Interstitial O next to interstitial O in 4H-SiC (space group P63mc) was studied in HSE06 (remark: shallow levels aren't counted), where its minimum stable defect charge q equals -2 e.

Hf on Zr's site next to Mg on Zr's site in monoclinic ZrO2 (space group P21/c) was studied in HSE06 (remark: shallow levels aren't counted), where its minimum stable defect charge q equals -2 e.